Calculated properties

compound	symmetry	case	measured	functional	remark	result
HPC-bismuth trioxide	-	-	Bi2O3 (β, tetragonal, P-421c): band gap 2.58 eV	HSE06	-	theoretical direct band gap 2.70 eV
spinel Lu2FeS4	-	-	-	r2SCAN	-	lutetium 5d occupation number per atom 1.9; lutetium 4f occupation number per atom 14; DOS-weighted average of E − E_VBM over occupied Lu 4f states -4.86 eV; iron 3d occupation number per atom 6.3; DOS-weighted average of E − E_VBM over occupied Fe 3d states -3.38 eV; sulfur 3p occupation number per atom 4.8
magnesium orthogermanate (Mg2GeO4)	Pbam	(010)-oriented surface, 9.0-Å-thick slab	Mg2GeO4 (spinel, Fd-3m): optical gap 5.1 eV (film, spectroscopic ellipsometry)	r2SCAN	-	theoretical E_gap 4.0 eV
Pnma PtSi(011) on P63/mmc Al5C3N(0001)	-	-	-	r2SCAN+rVV10	-	shortest interfacial contact distance 1.92 Å; dipole potential step across the interface 2.04 eV
Y3InTe2	Immm	-	-	r2SCAN+rVV10	-	tellurium 5s occupation number per atom 1.6; occupied Te 5s band center relative to the Fermi level -12.48 eV; tellurium 5p occupation number per atom 4.5; occupied Te 5p band center relative to the Fermi level -4.13 eV
PbTiO3(100) [P4mm] covered by SrPd2(111) [Fd-3m]	-	-	-	r2SCAN+rVV10	-	shortest interfacial contact distance 2.14 Å; dipole potential step across the interface -0.67 eV
HfPdZn11	C2/m	-	-	r2SCAN	-	elastic constant C11 168 GPa; elastic constant C12 85.2 GPa; elastic constant C13 82.1 GPa; elastic constant C22 173 GPa; elastic constant C23 87.5 GPa; elastic constant C33 180 GPa
Nb3Te2Se4	P3m1	-	-	r2SCAN+rVV10	-	plasma frequency ω_p 1.36 eV; rms electron group velocity at E_F 2.06 ×10⁵ m/s; bulk resistivity × electron mean free path 62.6 ×10⁻¹⁶ Ω m²; ħω_p,min 0.06 eV; maximum Drude plasma frequency 1.66 eV; product of resistivity and electron mean free path along the most favourable axis 41.8 ×10⁻¹⁶ Ω m²
Na3P11	Pbcn	-	-	r2SCAN	-	effective mass of holes in the c direction 2.9 mₑ; m*_h,b 5.8 mₑ; effective mass of holes in the a direction 7.1 mₑ
K2AgPaSe4	P2/m	-	-	r2SCAN+rVV10	-	electron band mass 10.00 mₑ
hexagonal yttrium indate	P63cm	-	-	r2SCAN+rVV10	-	formation enthalpy -2.9 eV/atom
MnO2	P42/m	at 600 K	-	r2SCAN+U	-	cubic anharmonic force as a percentage of the harmonic force at classical thermal displacements 18; four-phonon share of heat-carrying phonon scattering in per cent 6; 100 × κ_C/(κ_P + κ_C) 2
CuFeF5	P-1	-	-	r2SCAN+U	-	E_above_hull 30 meV atom⁻¹; crystallographic density D_x 3.96 g/cm3
ZnRhTeO6	P-31c	-	-	r2SCAN	-	theoretical band gap with SOC 0.00 eV
Y2SiS	I41/amd	(101)-oriented surface, 10.1-Å-thick slab	-	PBEsol	-	surface energy γ 1.4 J m⁻²
Si(100) [Fd-3m] covered by Cr(100) [Im-3m]	-	-	-	r2SCAN+rVV10	this method failed a lab check: work of separation	work of interfacial separation 2.82 J m⁻²